{"formula": "C₁₀H₁₆CoO₁₀", "sg": "P-1, #2", "xc": "r2SCAN+U+rVV10", "magnetisation [T]": 0.11}
{"formula": "Ba₈AgN₂(010) surface", "sg": "C2/m, #12", "case": "outermost layer 2 Ba, subsurface Ba₄AgN₂", "xc": "r2SCAN+rVV10", "work function [eV]": 2.35}
{"formula": "TaFe₄Al₃", "sg": "P4/mmm, #123", "xc": "DFT-r2SCAN", "bulk modulus [GPa]": 152}
{"formula": "TbScO₃", "sg": "Pnma, #62", "xc": "DFT-r2SCAN", "elastic constant (C11) [GPa]": 347, "elastic constant (C12) [GPa]": 128, "elastic constant (C13) [GPa]": 132, "elastic constant (C22) [GPa]": 244, "elastic constant (C23) [GPa]": 116, "elastic constant (C33) [GPa]": 305}
{"formula": "Li in Au at 500 K", "xc": "DFT-r2SCAN", "free energy of segregation to grain boundaries [eV]": -0.093, "segregation energy at the deepest site [eV]": -0.097, "volume added per dissolved atom [Å³]": -3.859}
{"formula": "CdZn₂Te₃", "sg": "Cc, #9", "case": "negative charge carriers (e⁻)", "xc": "r2SCAN + spin-orbit coupling", "highest power factor over relaxation time (300 K) [×10¹⁰ W/(m K² s)]": 1.3, "highest power factor over relaxation time (600 K) [×10¹⁰ W/(m K² s)]": 5.9, "highest power factor over relaxation time (900 K) [×10¹⁰ W/(m K² s)]": 20}
{"formula": "CH₅N₇O₃", "sg": "C2/c, #15", "xc": "r2SCAN+rVV10 shifted to the HSE06 gap", "onset of direct absorption at 1 per μm [eV]": 5.30, "computed onset above band gap [eV]": 0.16, "onset of direct absorption at 10 per μm [eV]": 5.61, "direct absorption at 589 nm [per μm]": 0.00, "efficiency of an ideal solar cell 0.5 μm thick by direct absorption [%]": 0.0}
{"formula": "TiW₇", "sg": "P4/mmm, #123", "case": "vanadium incorporated on the Ti sublattice, on 1 of 4 sublattice sites", "xc": "DFT-r2SCAN", "lattice constant a [Å]": 4.469, "lattice constant c [Å]": 6.319, "mean distance from the doped site to its 8 nearest neighbours [Å]": 2.714, "change in volume per atom [%]": -0.370}
{"formula": "K₄MnMo₄O₁₅", "sg": "P-3, #147", "xc": "r2SCAN+U", "energy above hull [meV/atom]": 0.0, "density [g/cm³]": 3.64}
{"formula": "CaCuCrS3", "sg": "P21/m", "xc": "DFT-r2SCAN", "elastic constant (C46) [GPa]": -0.3}
{"formula": "Ti₃W₃B₄", "sg": "Amm2, #38", "xc": "DFT-r2SCAN", "states at Fermi level with spin-orbit coupling [per eV per atom]": 0.31, "cohesive energy with spin-orbit coupling [eV/atom]": 6.80}
{"formula": "C12H34B12N4", "sg": "P-1", "xc": "r2SCAN+rVV10", "electron mass (at 8° from [11−1]) [m_e]": 8.5, "electron mass (at 15° from [1−11]) [m_e]": 18, "electron mass (at 21° from [011]) [m_e]": 32}
{"formula": "EuAl4", "sg": "I4/mmm", "xc": "DFT-r2SCAN", "site moments (Eu) [μB]": 6.85}
{"formula": "FeSi4P4", "sg": "P1", "case": "Si vacancy, site 1a at 0.85 0.97 0.7", "xc": "r2SCAN with HSE06 band edges", "remark": "further charges may be stable", "unpaired electrons (charge +1)": 1, "unpaired electrons (charge 0)": 0.00, "unpaired electrons (charge -2)": 2, "unpaired electrons (charge -3)": 1}
{"formula": "ZnAl₂Se₄", "sg": "I-4, #82", "xc": "DFT-r2SCAN", "mean phonon frequency (Zn) [cm-1]": 141, "mean phonon frequency (Al) [cm-1]": 314, "mean phonon frequency (Se) [cm-1]": 151}
{"formula": "LiNbO3-type MgSnO₃", "case": "holes", "xc": "HSE06 + spin-orbit coupling", "Seebeck coefficient at 300 K (doping 1e+18 per cm³) [μV/K]": 755, "Seebeck coefficient at 300 K (doping 1e+19 per cm³) [μV/K]": 557, "Seebeck coefficient at 300 K (doping 1e+20 per cm³) [μV/K]": 360, "Seebeck coefficient at 300 K (doping 1e+21 per cm³) [μV/K]": 174}